Calculated properties

With r2SCAN, we obtain for Zr3Zn5 (Cmcm) an average Bader charge of Zr of 1.41 e and an average Bader charge of Zn of -0.84 e.